Simulation summary

triclinic Ni(NO3)2·4H2O in P-1, #2 was studied in r2SCAN+U+rVV10, where its unit cell volume equals 358.7 Å³ and its number of atoms in the cell equals 42.